Computed values

Q: What does r²SCAN+rVV10 give for TaCu2KSe4 (Ama2, No. 40)?
A: The number of electrons in occupied 3p states per K atom is 6.0, the occupied K 3p band center relative to the valence band maximum is -14.18 eV, the number of electrons in occupied 3d states per Cu atom is 9.7, the occupied Cu 3d band center relative to the valence band maximum is -2.26 eV, the number of electrons in occupied 5d states per Ta atom is 3.9 and the number of electrons in occupied 4p states per Se atom is 4.7.

Q: What does DFT (r2SCAN) give for Mg2K4Cs2O5 (C2/m, No. 12)?
A: The number of electrons in occupied 5p states per Cs atom is 5.9, the occupied Cs 5p band center relative to the valence band maximum is -8.32 eV, the number of electrons in occupied 3p states per K atom is 6.0, the occupied K 3p band center relative to the valence band maximum is -12.57 eV, the number of electrons in occupied 2p states per O atom is 5.4 and the occupied O 2p band center relative to the valence band maximum is -0.57 eV.

Task: estimate the DFT (r2SCAN) result for Zn3CuSc6 (P21/m, No. 11).
Answer: number of electrons in occupied 3d states per Sc atom 2.0, occupied Sc 3d band centre relative to E_F -1.37 eV, number of electrons in occupied 3d states per Cu atom 9.6, occupied Cu 3d band centre relative to E_F -3.43 eV, number of electrons in occupied 3d states per Zn atom 9.9 and occupied Zn 3d band centre relative to E_F -7.19 eV

Q: What does DFT (r2SCAN) give for Ta2GeC (R3m, No. 160)?
A: The number of electrons in occupied 2p states per C atom is 3.3 and the occupied C 2p band centre relative to E_F is -5.40 eV.

Task: estimate the r²SCAN+U result for Tl2PuO2F4 (C2/m).
Answer: number of electrons in occupied 6s states per Tl atom 1.8, occupied Tl 6s band center relative to the valence band maximum -1.80 eV, number of electrons in occupied 6p states per Tl atom 0.4, occupied Tl 6p band center relative to the valence band maximum -2.96 eV, number of electrons in occupied 6d states per Pu atom 1.5 and occupied Pu 6d band center relative to the valence band maximum -3.62 eV

Task: estimate the DFT (r2SCAN) result for SnPdCa (Pnma, No. 62).
Answer: number of electrons in occupied 4d states per Pd atom 9.5, occupied Pd 4d band centre relative to E_F -3.20 eV, number of electrons in occupied 5s states per Sn atom 1.6, occupied Sn 5s band centre relative to E_F -7.52 eV, number of electrons in occupied 5p states per Sn atom 3.3 and occupied Sn 5p band centre relative to E_F -2.51 eV

Q: What does r²SCAN+rVV10 give for La4Cu3Sb8 (I-42m)?
A: The number of electrons in occupied 5d states per La atom is 2.2, the occupied La 5d band centre relative to E_F is -2.62 eV, the number of electrons in occupied 4f states per La atom is 0.2, the occupied La 4f band centre relative to E_F is -1.54 eV, the number of electrons in occupied 3d states per Cu atom is 9.7 and the occupied Cu 3d band centre relative to E_F is -3.24 eV.

Q: What does DFT (r2SCAN) give for In3AuMg6 (P21/m, No. 11)?
A: The number of electrons in occupied 5d states per Au atom is 9.8, the occupied Au 5d band centre relative to E_F is -5.23 eV, the number of electrons in occupied 5s states per In atom is 1.5, the occupied In 5s band centre relative to E_F is -5.43 eV, the number of electrons in occupied 5p states per In atom is 2.9 and the occupied In 5p band centre relative to E_F is -2.91 eV.

Task: estimate the r²SCAN+U result for Yb2CoFeO6 (C2/m).
Answer: number of electrons in occupied 5d states per Yb atom 1.1, occupied Yb 5d band center relative to the valence band maximum -3.63 eV, number of electrons in occupied 4f states per Yb atom 13.1, occupied Yb 4f band center relative to the valence band maximum -1.96 eV, number of electrons in occupied 3d states per Co atom 7.1 and occupied Co 3d band center relative to the valence band maximum -2.42 eV

Task: estimate the DFT (r2SCAN) result for Fe3Zn2 (P-1).
Answer: number of electrons in occupied 3d states per Fe atom 6.8, occupied Fe 3d band centre relative to E_F -2.56 eV, number of electrons in occupied 3d states per Zn atom 10 and occupied Zn 3d band centre relative to E_F -7.59 eV

Task: estimate the DFT (r2SCAN) result for InZn2Mg3 (Cmmm, No. 65).
Answer: number of electrons in occupied 3d states per Zn atom 10, occupied Zn 3d band centre relative to E_F -7.63 eV, number of electrons in occupied 5s states per In atom 1.6, occupied In 5s band centre relative to E_F -5.80 eV, number of electrons in occupied 5p states per In atom 3.4 and occupied In 5p band centre relative to E_F -3.17 eV

Task: estimate the DFT (r2SCAN) result for RhPd2In6 (P-3m1).
Answer: number of electrons in occupied 5p states per In atom 1.9 and occupied In 5p band centre relative to E_F -3.22 eV

Task: estimate the r²SCAN+rVV10 result for In2PbTl2Cl6 (C2/m, No. 12).
Answer: number of electrons in occupied 5s states per In atom 1.8, occupied In 5s band center relative to the valence band maximum -2.53 eV, number of electrons in occupied 5p states per In atom 0.9, number of electrons in occupied 3p states per Cl atom 5.4 and occupied Cl 3p band center relative to the valence band maximum -2.97 eV

Task: estimate the DFT (r2SCAN) result for Sn2Mg2Sr (P21/m, No. 11).
Answer: number of electrons in occupied 5s states per Sn atom 1.7, occupied Sn 5s band centre relative to E_F -7.41 eV, number of electrons in occupied 5p states per Sn atom 4.0 and occupied Sn 5p band centre relative to E_F -2.23 eV

Task: estimate the DFT (r2SCAN) result for SnIn3Sr3 (C2/m, No. 12).
Answer: number of electrons in occupied 5s states per In atom 1.4, occupied In 5s band centre relative to E_F -5.33 eV, number of electrons in occupied 5p states per In atom 2.7, occupied In 5p band centre relative to E_F -1.76 eV, number of electrons in occupied 5s states per Sn atom 1.4 and occupied Sn 5s band centre relative to E_F -7.68 eV

Q: What does DFT (r2SCAN) give for Ta2NbRh (P4/mmm)?
A: The number of electrons in occupied 5d states per Ta atom is 3.8, the occupied Ta 5d band centre relative to E_F is -2.58 eV, the number of electrons in occupied 4d states per Nb atom is 4.4, the occupied Nb 4d band centre relative to E_F is -2.15 eV, the number of electrons in occupied 4d states per Rh atom is 8.2 and the occupied Rh 4d band centre relative to E_F is -3.50 eV.

Q: What does r²SCAN+rVV10 give for NpAuRbS3 (Cmcm, No. 63)?
A: The number of electrons in occupied 4p states per Rb atom is 6.0, the occupied Rb 4p band center relative to the valence band maximum is -10.65 eV, the number of electrons in occupied 5d states per Au atom is 9.5, the occupied Au 5d band center relative to the valence band maximum is -3.79 eV, the number of electrons in occupied 6d states per Np atom is 2.4 and the number of electrons in occupied 5f states per Np atom is 4.0.

Task: estimate the DFT (r2SCAN) result for FeMnZr (Imma, No. 74).
Answer: number of electrons in occupied 4d states per Zr atom 3.2, occupied Zr 4d band centre relative to E_F -1.85 eV, number of electrons in occupied 3d states per Mn atom 5.8, occupied Mn 3d band centre relative to E_F -1.86 eV, number of electrons in occupied 3d states per Fe atom 6.8 and occupied Fe 3d band centre relative to E_F -1.93 eV

Q: What does DFT (r2SCAN) give for Ga3AuPd (Immm, No. 71)?
A: The number of electrons in occupied 4p states per Ga atom is 2.0 and the occupied Ga 4p band centre relative to E_F is -4.19 eV.

Task: estimate the DFT (r2SCAN) result for Sn2AlCa (I4/mmm, No. 139).
Answer: number of electrons in occupied 3p states per Al atom 2.0, occupied Al 3p band centre relative to E_F -4.43 eV, number of electrons in occupied 5s states per Sn atom 1.5, occupied Sn 5s band centre relative to E_F -7.02 eV, number of electrons in occupied 5p states per Sn atom 3.1 and occupied Sn 5p band centre relative to E_F -2.45 eV

Q: What does r²SCAN+U give for RuPuHgO6 (C2/c, No. 15)?
A: The number of electrons in occupied 5d states per Hg atom is 9.8, the occupied Hg 5d band center relative to the valence band maximum is -5.57 eV, the number of electrons in occupied 6d states per Pu atom is 1.5, the occupied Pu 6d band center relative to the valence band maximum is -4.20 eV, the number of electrons in occupied 5f states per Pu atom is 4.7 and the occupied Pu 5f band center relative to the valence band maximum is -2.10 eV.

Task: estimate the DFT (r2SCAN) result for FeTi4S8 (C2/m).
Answer: number of electrons in occupied 3d states per Fe atom 6.4, occupied Fe 3d band centre relative to E_F -3.27 eV, number of electrons in occupied 3d states per Ti atom 2.7, occupied Ti 3d band centre relative to E_F -3.52 eV, number of electrons in occupied 3p states per S atom 4.6 and occupied S 3p band centre relative to E_F -3.85 eV

Task: estimate the DFT (r2SCAN) result for Rh3CsS5 (C2/m, No. 12).
Answer: number of electrons in occupied 5p states per Cs atom 5.9, occupied Cs 5p band center relative to the valence band maximum -9.17 eV, number of electrons in occupied 4d states per Rh atom 7.8, occupied Rh 4d band center relative to the valence band maximum -2.89 eV, number of electrons in occupied 3p states per S atom 4.5 and occupied S 3p band center relative to the valence band maximum -3.84 eV

Q: What does DFT (r2SCAN) give for Ti2Pd9Pt (P4/mmm)?
A: The number of electrons in occupied 3d states per Ti atom is 2.6, the occupied Ti 3d band centre relative to E_F is -2.58 eV, the number of electrons in occupied 4d states per Pd atom is 9.3, the occupied Pd 4d band centre relative to E_F is -2.98 eV, the number of electrons in occupied 5d states per Pt atom is 9.0 and the occupied Pt 5d band centre relative to E_F is -2.51 eV.